{"formula": "Sr4Au3Sn", "sg": "Pmm2", "xc": "r²SCAN", "shear modulus [GPa]": 16.4, "Young's modulus of elasticity [GPa]": 43.2, "Poisson ratio": 0.32, "density ρ [g/cm3]": 7.14, "B [GPa]": 38.9, "universal elastic anisotropy index": 0.73}
{"formula": "monoclinic double perovskite Sr2CrSbO6", "sg": "C2/m", "xc": "r²SCAN+U", "shear modulus [GPa]": 70.2, "Young's modulus of elasticity [GPa]": 185, "Poisson ratio": 0.32, "density ρ [g/cm3]": 6.03, "B [GPa]": 171, "universal elastic anisotropy index": 1.6}
{"formula": "Co3SnO8", "sg": "P63mc", "xc": "r²SCAN+U", "shear modulus [GPa]": 71.2, "Young's modulus of elasticity [GPa]": 185, "Poisson ratio": 0.30, "density ρ [g/cm3]": 5.59, "B [GPa]": 150, "universal elastic anisotropy index": 0.24}
{"formula": "Mg6NiRh5", "sg": "Immm", "xc": "r²SCAN", "shear modulus [GPa]": 64.0, "Young's modulus of elasticity [GPa]": 164, "Poisson ratio": 0.28, "density ρ [g/cm3]": 6.82, "B [GPa]": 123, "universal elastic anisotropy index": 0.35}
{"formula": "YNbIr2Sb2", "sg": "Pmn21", "xc": "r²SCAN", "shear modulus [GPa]": 67.1, "Young's modulus of elasticity [GPa]": 174, "Poisson ratio": 0.30, "density ρ [g/cm3]": 10.4, "B [GPa]": 142, "universal elastic anisotropy index": 0.01}
{"formula": "Sc4HfTiN6", "sg": "C2", "xc": "r²SCAN", "shear modulus [GPa]": 183, "Young's modulus of elasticity [GPa]": 436}
{"formula": "CaH4P2O8 (monobasic calcium phosphate)", "sg": "P-1", "xc": "r²SCAN", "shear modulus [GPa]": 28.9, "Young's modulus of elasticity [GPa]": 72.7, "Poisson ratio": 0.26, "density ρ [g/cm3]": 2.59, "B [GPa]": 45.6, "universal elastic anisotropy index": 1.1, "measured": "density = 2.58 g/cm³ (triclinic)"}
{"formula": "V2Fe3Ru3", "sg": "R3m", "xc": "r²SCAN", "shear modulus [GPa]": 114, "Young's modulus of elasticity [GPa]": 293, "Poisson ratio": 0.29, "density ρ [g/cm3]": 9.17, "B [GPa]": 228, "universal elastic anisotropy index": 0.02}
{"formula": "LiPbCl3", "sg": "R3c", "xc": "r²SCAN", "shear modulus [GPa]": 10, "Young's modulus of elasticity [GPa]": 26}
{"formula": "Y2RhIrZn", "sg": "Imm2", "xc": "r²SCAN", "shear modulus [GPa]": 39.8, "Young's modulus of elasticity [GPa]": 108, "Poisson ratio": 0.35, "density ρ [g/cm3]": 9.01, "B [GPa]": 121, "universal elastic anisotropy index": 0.70}
{"formula": "Y2Si3", "sg": "Cmcm", "xc": "r²SCAN", "shear modulus [GPa]": 53.2, "Young's modulus of elasticity [GPa]": 134, "Poisson ratio": 0.26, "density ρ [g/cm3]": 4.35, "B [GPa]": 93.1, "universal elastic anisotropy index": 0.64}
{"formula": "Pd8Cu2Ge", "sg": "C2/m", "xc": "r²SCAN", "shear modulus [GPa]": 41.0, "Young's modulus of elasticity [GPa]": 114, "Poisson ratio": 0.39, "density ρ [g/cm3]": 11.1, "B [GPa]": 170, "universal elastic anisotropy index": 2.8}
{"formula": "Sr3NiPtO6", "sg": "R-3c", "xc": "r²SCAN+U", "shear modulus [GPa]": 63.8, "Young's modulus of elasticity [GPa]": 163, "Poisson ratio": 0.28, "density ρ [g/cm3]": 6.84, "B [GPa]": 121, "universal elastic anisotropy index": 0.18}
{"formula": "K2YBiTe4", "sg": "P2/m", "xc": "r²SCAN+rVV10", "shear modulus [GPa]": 18.9, "Young's modulus of elasticity [GPa]": 47.1, "Poisson ratio": 0.25, "density ρ [g/cm3]": 5.15, "B [GPa]": 30.8, "universal elastic anisotropy index": 1.2}
{"formula": "Mg2Cu2Al3", "sg": "C2/m", "xc": "r²SCAN", "shear modulus [GPa]": 50.9, "Young's modulus of elasticity [GPa]": 127, "Poisson ratio": 0.25, "density ρ [g/cm3]": 3.75, "B [GPa]": 82.8, "universal elastic anisotropy index": 0.63}
{"formula": "Pr2Ti2O5S2", "sg": "I4/mmm", "xc": "r²SCAN", "shear modulus [GPa]": 59.4, "Young's modulus of elasticity [GPa]": 155, "Poisson ratio": 0.31, "density ρ [g/cm3]": 4.95, "B [GPa]": 130, "universal elastic anisotropy index": 1.0}
{"formula": "elpasolite Rb2NaCrF6", "xc": "r²SCAN+U", "shear modulus [GPa]": 29.2, "Young's modulus of elasticity [GPa]": 73.1, "Poisson ratio": 0.25, "density ρ [g/cm3]": 4.04, "B [GPa]": 48.9, "universal elastic anisotropy index": 0.02}
{"formula": "CsAc(CO3)2", "sg": "C2/c", "xc": "r²SCAN", "shear modulus [GPa]": 18.5, "Young's modulus of elasticity [GPa]": 49.0, "Poisson ratio": 0.32, "density ρ [g/cm3]": 4.76, "B [GPa]": 40.9, "universal elastic anisotropy index": 4.6}
{"formula": "Hf5Ga4", "sg": "Pnma", "xc": "r²SCAN", "shear modulus [GPa]": 68, "Young's modulus of elasticity [GPa]": 173}
{"formula": "Li4TaNb3O12", "sg": "R3", "xc": "r²SCAN", "shear modulus [GPa]": 72, "Young's modulus of elasticity [GPa]": 181}
{"formula": "FeNi4Pt4", "sg": "I4/mmm", "xc": "r²SCAN", "shear modulus [GPa]": 87.3, "Young's modulus of elasticity [GPa]": 232, "Poisson ratio": 0.33, "density ρ [g/cm3]": 15.1, "B [GPa]": 229, "universal elastic anisotropy index": 0.46}
{"formula": "ordered W0.0625Mo0.9375", "sg": "Cmmm", "xc": "r²SCAN", "shear modulus [GPa]": 131, "Young's modulus of elasticity [GPa]": 339, "Poisson ratio": 0.30, "density ρ [g/cm3]": 10.8, "B [GPa]": 276, "universal elastic anisotropy index": 0.23}
{"formula": "PbTi(PO4)2", "sg": "C2/c", "xc": "r²SCAN", "shear modulus [GPa]": 42.6, "Young's modulus of elasticity [GPa]": 104, "Poisson ratio": 0.22, "density ρ [g/cm3]": 4.61, "B [GPa]": 57.2, "universal elastic anisotropy index": 0.70}
{"formula": "CuPdSe", "sg": "C2/m", "xc": "r²SCAN", "shear modulus [GPa]": 24.1, "Young's modulus of elasticity [GPa]": 66.8, "Poisson ratio": 0.39, "density ρ [g/cm3]": 8.45, "B [GPa]": 94.8, "universal elastic anisotropy index": 1.5}
{"formula": "Ba3YSb2O9", "sg": "P-3m1", "xc": "r²SCAN", "shear modulus [GPa]": 82.4, "Young's modulus of elasticity [GPa]": 206, "Poisson ratio": 0.25, "density ρ [g/cm3]": 6.51, "B [GPa]": 138, "universal elastic anisotropy index": 0.08}
{"formula": "OsC3O3I2", "sg": "C2/m", "xc": "r²SCAN+rVV10", "shear modulus [GPa]": 6.0, "Young's modulus of elasticity [GPa]": 15.2, "Poisson ratio": 0.26, "density ρ [g/cm3]": 4.55, "B [GPa]": 10.6, "universal elastic anisotropy index": 0.87}
{"formula": "La3O3Se", "sg": "R-3", "xc": "r²SCAN+rVV10", "shear modulus [GPa]": 44, "Young's modulus of elasticity [GPa]": 113}
{"formula": "SrNiCuSi", "sg": "P-3m1", "xc": "r²SCAN", "shear modulus [GPa]": 39.3, "Young's modulus of elasticity [GPa]": 101, "Poisson ratio": 0.28, "density ρ [g/cm3]": 5.24, "B [GPa]": 74.4, "universal elastic anisotropy index": 2.5}
{"formula": "SrMgAgGa2", "sg": "Imm2", "xc": "r²SCAN", "shear modulus [GPa]": 28.7, "Young's modulus of elasticity [GPa]": 72.9, "Poisson ratio": 0.27, "density ρ [g/cm3]": 5.31, "B [GPa]": 53.4, "universal elastic anisotropy index": 0.24}
{"formula": "La3Zn8Al3", "sg": "Immm", "xc": "r²SCAN", "shear modulus [GPa]": 39.8, "Young's modulus of elasticity [GPa]": 101, "Poisson ratio": 0.27, "density ρ [g/cm3]": 6.13, "B [GPa]": 72.7, "universal elastic anisotropy index": 0.92}
{"formula": "sinoite (disilicon dinitride oxide)", "xc": "PBEsol", "shear modulus [GPa]": 93, "Young's modulus of elasticity [GPa]": 223, "measured": "shear modulus = 100 GPa (ceramic, extrapolated to zero porosity, MgO additive, ultrasonic phase comparison), Young's modulus = 222 GPa (ceramic, hot pressed with 5 wt% MgO, 99% dense)"}
{"formula": "ScNiRhIr", "sg": "Pmmm", "xc": "r²SCAN", "shear modulus [GPa]": 96.1, "Young's modulus of elasticity [GPa]": 250, "Poisson ratio": 0.30, "density ρ [g/cm3]": 11.7, "B [GPa]": 209, "universal elastic anisotropy index": 0.82}